DFT results

| crystal | space group | method | result |
|---|---|---|---|
| orthorhombic Rb$_{2}$PdS$_{2}$ | Cmc2$_{1}$, #36 | PET-OMat-S (machine-learned potential) | cell volume V (20 atoms) 559.9 Å³; volume per atom 28.00 Å³ |
| monoclinic SbNH$_{2}$Cl$_{8}$ | C2, #5 | r2SCAN+D4 | unit cell volume (24 atoms) 546.7 Å³; volume per atom 22.78 Å³ |
| cubic NbGe | Fm$\bar{3}$m, #225 | PET-MAD-S 1.6 (machine-learned potential) | cell volume (8 atoms) 143.9 Å³ |
| half-Heusler ErPdBi | - | r²SCAN | unit-cell volume 292.3 Å³; number of formula units Z 4 |
| NaCl-type USb | - | LDA | volume of the unit cell (Z = 4) 220.4 Å³; volume per atom 27.55 Å³ |
| trigonal MgAs$_{2}$O$_{6}$ | P$\bar{3}$1m, #162 | vdW-DF-C09 | unit cell volume (Z = 1) 93.34 Å³ |
| tetragonal Ba$_{2}$Sc$_{2}$O$_{5}$ | P4/mmm, #123 | SevenNet-0 (machine-learned potential) | unit cell volume (Z = 1) 145.4 Å³ |
| orthorhombic GdScO$_{3}$ | Cmcm, #63 | r²SCAN | volume of the unit cell (Z = 4) 244.0 Å³; volume per atom 12.20 Å³ |
| C9H6CrO3 | P21/m | r2SCAN+rVV10 | unit-cell volume (38 atoms) 401.3 Å³; volume per atom 10.56 Å³ |
| rhombohedral Ge$_{2}$STe | R$\bar{3}$m, #166 | PBE | unit cell volume (hexagonal axes) 284.2 Å³; number of formula units Z 3; volume per atom 23.68 Å³ |
| tetragonal Au$_{8}$Sn | I4/mmm, #139 | PBEsol | cell volume V 316.6 Å³; number of atoms in the cell 18 |
| LaRhSi | P4/nmm | r²SCAN | unit cell volume (6 atoms) 132.0 Å³ |